MgS(100) [Fm-3m] with a BiGaO₃(001) [Pcca] overlayer; r2SCAN+rVV10 with HSE06 band edges; VBO (BiGaO₃ − MgS) -1.00 eV; CBO (BiGaO₃ − MgS) -1.90 eV
ordered AlP₀.₅As₀.₅ (P-4m2), at 1 gigapascals; r2SCAN; volume per atom 21.4 Å³/atom
hafnium ruthenium boride HfRu₃B (Pm-3m); r2SCAN (remark: metallic, and in good metals electrons carry most of the heat); B/G 1.65; longitudinal wave speed cL 6.27 km s⁻¹; speed of sound (transverse waves) 3.63 km s⁻¹; Debye sound velocity vD 4.02 km s⁻¹; Debye characteristic temperature 501 K; minimum lattice contribution to the thermal conductivity 1.3 W/(m·K)
rubidium bismuth zirconium sulfide Rb₃Bi₃ZrS₈ (R-3m); r2SCAN shifted to the HSE06 gap + spin-orbit coupling; refractive index n (λ → ∞) 2.72; electronic dielectric constant 7.41; n(589 nm) 3.28; long-wavelength birefringence 0.425; Δn(589 nm) 0.874; photon energy at which the direct absorption coefficient reaches 1 μm⁻¹ 2.31 eV
W₂O₁₁P₂ (Pnnm); r2SCAN; nearest-neighbour bond length d(P–O) 1.50 Å; nearest-neighbour bond length d(W–O) 1.69 Å
sodium silver rhodium chloride NaAg₂RhCl₈ (P-1); r2SCAN+rVV10; intralayer electron effective mass 6.5 m_0; electron effective mass mn* (density of states) 8.3 m_0; effective density of states for electrons at room temperature 6e+20 cm⁻³; separation between the lowest conduction band and the next one of the same spin 1.53 eV; hole effective mass mp* 2.9 m_0; hole effective mass parallel to the layers 3.0 m_0
Ba₂Si₃O₈ (P2₁/c), H interstitial (Hᵢ); DD-RSH-CAM; (+1/-1) level relative to the valence band maximum 6.10 eV; (+1/-1) level's depth below the conduction band minimum 2.65 eV
lanthanum bismuth oxide La₂BiO₅ (P2₁/c); HSE06; calculated band gap 0.00 eV
MoTeS/HgI₂ vdW heterojunction; r2SCAN+rVV10 with HSE06 band edges (remark: this method failed a lab check: barrier for holes); VBO (HgI₂ − MoTeS) -0.220 eV
yttrium tin bismuth telluride Y₈Sn₃BiTe₄ (R-3m); r2SCAN+rVV10; plasma frequency ωp 2.76 eV; RMS Fermi velocity 6.94 ×10⁵ m/s; ρλ 45.3 ×10⁻¹⁶ Ω m²; lowest plasma frequency ωp 2.72 eV; max. plasma freq. 2.77 eV; best-axis ρλ 44.6 ×10⁻¹⁶ Ω m²
Mg2RuZn (Imm2); r2SCAN; position of the reflectivity dip 510 nm; minimum reflectance of the dip 42 %
amorphous Si-Mg-B-O-N (cation ratio Si:Mg:B = 69:23:8, N/(N+O) = 0.05); r2SCAN+rVV10 (remark: a learned potential made the glass); mass density (ρ) 2.45 g/cm3